{"compound": "cubic PtHg4", "space_group": "Im-3m, #229", "method": "DFT-PBEsol", "cell volume (10 atoms) [Å³]": 241.1}
{"compound": "aragonite CaCO3", "space_group": "Pnma, #62", "method": "r²SCAN+D3(BJ)", "unit-cell volume [Å³]": 221.1, "number of atoms in the cell": 20}
{"compound": "Mn2NiGaSn", "space_group": "P-6m2", "method": "DFT-r2SCAN", "conventional cell volume [Å³]": 81.35, "number of formula units Z": 1, "volume per atom [Å³]": 16.27}
{"compound": "tetragonal Sc2As", "space_group": "P4/nmm, #129", "method": "DFT-r2SCAN", "volume of the conventional unit cell (6 atoms) [Å³]": 118.8}